At the r2SCAN meta-GGA level, Co47Ga16Sn [Fmm2] shows a conventional cell volume of 2977 Å³ and a number of atoms in the cell of 256. At the r2SCAN meta-GGA level, the barium copper fluoride BaCuF4 [Cmc2_1] shows a cell volume V (Z = 4) of 344.6 Å³ and a volume per atom of 14.36 Å³.